First-principles data

According to r2SCAN+rVV10, TlSnCl<sub>3</sub> in Pnma, no. 62 has a formation energy from the elements of -1.20 eV per atom. According to r2SCAN+rVV10, BiSbCI<sub>2</sub> in P3m1, no. 156 has a formation energy from the elements of 0.53 eV per atom. According to optB86b-vdW, Ba<sub>3</sub>O(OH)<sub>4</sub> in P-3m1, no. 164 has a net spin moment of 0.00 μ_B/atom. According to GGA-PBEsol, LiSbS<sub>2</sub> in I4<sub>1</sub>/amd, no. 141 has a net spin moment of 0.00 μ_B/atom. According to r2SCAN+D4, Hg2AsBr in Pmma has a mean atomic volume of 30.8 Å³ per atom. At the r²SCAN level, α-NbO2 in I41/a shows a ρ<sub>calc</sub> of 5.88 g/cc, an energy relative to the most stable decomposition products of -20 meV atom⁻¹ and a cohesive energy (E<sub>coh</sub>) of 6.83 eV per atom. As measured, it has a density of 5.9 g/cm³ (tetragonal, theoretical density) and a cohesive energy of 6.9272 eV per atom (tetragonal, 0 K). According to r²SCAN, Na3FeV2O8 in P-3 has a net spin moment of 0.00 μ_B/atom. At the HSE06 level, Cs2NaLuF6 in Fm-3m shows a calculated minimum vertical gap between the valence and conduction bands of 8.85 eV and a ρ<sub>calc</sub> of 5.15 g/cc.